DFT results

compound, symmetry, functional, result
TiOCl, Pmmn, r2SCAN+U, volume of the conventional unit cell (Z = 2) 107.4 Å³
orthorhombic BaSrZr2O6, Pmm2, DFT-PBEsol, volume of the conventional unit cell 144.4 Å³; number of formula units Z 1
hexagonal SbVSe4, P-6m2, PBE+D3(BJ), unit cell volume 133.6 Å³; number of atoms in the cell 6
cubic Hf4CN3, Pm-3m, WC, unit cell volume 93.23 Å³; number of atoms in the cell 8
monoclinic Na3LuAs2, C2/m, DFT-PBEsol, unit cell volume 257.7 Å³; number of formula units Z 2
rhombohedral CsSmO2, R-3m, MACE-MPA-0 (machine-learned potential), "cell volume V (hexagonal axes, 12 atoms) 241.5 Å³"
LaHg2Al, Fm-3m, DFT-PBEsol, conventional cell volume (16 atoms) 377.4 Å³
ScCu2Ga, P4/mmm, HSE12, unit cell volume 61.99 Å³; number of formula units Z 1; volume per atom 15.50 Å³
cubic HfPdZn2, F-43m, DFT-r2SCAN, cell volume 252.5 Å³; number of atoms in the cell 16
rhombohedral ordered Mg0.5Cd0.5O, R-3m, DFT-r2SCAN, "unit-cell volume (hexagonal axes, 12 atoms) 134.2 Å³"
La2Pd3PtGa2, P3m1, DFT-r2SCAN, conventional cell volume 165.0 Å³; number of atoms in the cell 8
Fe2WO6, Pbcn, r2SCAN+U+rVV10, unit cell volume 378.0 Å³; number of atoms in the cell 36; volume per atom 10.50 Å³
O3-type sodium cobalt oxide, -, DFT (LDA), cell volume V (hexagonal axes) 106.4 Å³; number of formula units Z 3; volume per atom 8.867 Å³
triclinic Ag2AlAsS4, P1, DFT-r2SCAN, cell volume V (8 atoms) 181.2 Å³; volume per atom 22.65 Å³
Ti2CuAg3, P-6m2, optB88-vdW, volume of the unit cell 97.37 Å³; number of atoms in the cell 6; volume per atom 16.23 Å³
monoclinic ZrPt2NiGe4, Pm, DFT-PBE, unit cell volume 138.4 Å³; number of atoms in the cell 8